Mg3MoN4 in Pmn21
functional: Kwant, on bands from HSE06 with spin-orbit coupling
remark: or less
tunnelling current at a reverse bias of 0.3 V: -6 log₁₀ of A/cm²